Simulation summary

Formula, Space group, System, Method, Remark, Result
MgCuLaSe₃, P2₁/m, -, r2SCAN, -, ε_∞ 7.51; ionic part of the relative permittivity 10.0; refr. index 2.74; birefringence δ 0.243; below-gap reflectance 0.217; electronic polarisability 22.6 Å³ per formula unit
CrBiO₄, Cmmm, -, r²SCAN+U, -, E_f -1.55 eV atom⁻¹
Cu₃V₄InO₁₂, Im-3, -, PET-OMat-S (machine-learned potential), -, bulk modulus K 202 GPa
MnSrRbCl₅, C2/c, -, r²SCAN+U+rVV10, -, convex hull distance ΔE_hull 90 meV atom⁻¹; theoretical density 2.61 g/cm3
LaSb₅O₁₂, R-3m, -, r2SCAN, -, average on-site IFC (La) 152 N/m; average on-site IFC (Sb) 482 N/m; average on-site IFC (O) 228 N/m
ZrMnO₃, R3c, (11-26) surface, r²SCAN+U, -, γ_surf 1.49 J/m²
Ag₂SiO₃(001) with an AlInAs₂(112) [zincblende (110)] overlayer, -, -, r²SCAN+rVV10 with HSE06 band edges, -, VBO (film relative to the substrate) 0.915 eV; CBO (film relative to the substrate) 0.294 eV
Hg₄CdSe₄Te, Cm, -, HISS, -, calculated band gap 0.35 eV
AuNb₂Ta₃, Cmmm, -, PBEsol, -, average volume per atom 17.3 A^3/atom
SnPt₃Ba₂O₁₂, Cm, -, r2SCAN, -, abs(m_spin) on Pt (SOC) 0.33 Bohr magnetons; total spin magnetic moment with spin-orbit coupling 3.42 μB per formula unit
TbAuSn, P63mc, holes, HSE06, -, (S²σ/τ)_max at T = 300 K 0.65 ×10¹⁰ W/(m K² s); (S²σ/τ)_max at T = 600 K 1.7 ×10¹⁰ W/(m K² s); (S²σ/τ)_max at T = 900 K 3.8 ×10¹⁰ W/(m K² s)
InAgPdSc, F-43m, -, r2SCAN, -, mean Bader charge on scandium atoms 1.60 e; mean Bader charge on palladium atoms -1.10 e; mean Bader charge on silver atoms -0.66 e; mean Bader charge on indium atoms 0.16 e
diamond-cubic Ge, -, "interstitial Pt (Ptᵢ) diffusion, net charge 0", HSE06, -, migration barrier in all three dimensions 0.44 eV
PuAcCs₂O₆, Fm-3m, -, r²SCAN shifted to the HSE06 gap, -, refractive index n (λ → ∞) 2.13; ε_∞ 4.54; refractive index n (λ = 589 nm) 2.24; Abbe value 12; direct absorption edge (α = 1 μm⁻¹) 3.32 eV; calculated blueshift of the absorption onset from the bandgap 0.29 eV
C15H18O5S2, Cc, -, r²SCAN+rVV10, -, C 2p electron count per atom (filled states) 2.9; centroid of the occupied C 2p PDOS (E_VBM = 0) -4.62 eV; H 1s electron count per atom (filled states) 0.7; centroid of the occupied H 1s PDOS (E_VBM = 0) -5.03 eV; O 2p electron count per atom (filled states) 4.7; centroid of the occupied O 2p PDOS (E_VBM = 0) -3.41 eV
Ti₄Mn₃Li₈O₁₅, Cm, -, r²SCAN+U, -, theoretical density 3.76 g/cm3; decomposition energy (negative if stable) 44 meV atom⁻¹
Gd₂CN₃Cl, Cmmm, -, HSE06, -, calculated smallest direct gap 2.85 eV
ZnMgSe₂, Pmn2₁, excess electron self-trapped as a small polaron, r²SCAN+rVV10, no self-trapped carrier was found, polaron stabilization energy 0.00 eV
C₈H₄KNO₂, P2₁/c, -, r²SCAN+rVV10 shifted to the HSE06 gap, -, refractive index n (λ → ∞) 1.81; ε_∞ 3.27; refractive index n (λ = 589 nm) 1.87; long-wavelength Δn 0.427; birefringence Δn at 589 nm 0.482; Abbe value 18
Y₃NTe₃, P2₁/c, -, r²SCAN and r²SCAN+rVV10, -, ε_∞ 8.32; ionic part of the relative permittivity 9.93; refr. index 2.88; birefringence δ 0.162; below-gap reflectance 0.235; electronic polarisability 33.3 Å³ per formula unit
AlAgPdMg, F-43m, -, r2SCAN, -, DOS at E_F 0.28 per eV per atom
ZnNaK₂B₅O₁₀, C2/c, -, r2SCAN, -, effective hole mass along a direction 3° from the a axis 6.9 m_0; m_h* along b 8.6 m_0; hole effective mass at 3° from the normal to the ab plane 47 m_0
Ga₆Zr₂Sc, P6/mmm, -, r2SCAN, -, Ga 4p electron count per atom (filled states) 2.4; E_F-referenced center of mass of the occupied Ga 4p partial DOS -3.59 eV
ScAs₃S₆, P2₁/m, conduction-band electrons, HSE06+SOC, -, Seebeck coefficient at 900 K and a carrier concentration of 1e+18 cm⁻³ -610 μV K⁻¹; Seebeck coefficient at 900 K and a carrier concentration of 1e+19 cm⁻³ -414 μV K⁻¹; Seebeck coefficient at 900 K and a carrier concentration of 1e+20 cm⁻³ -219 μV K⁻¹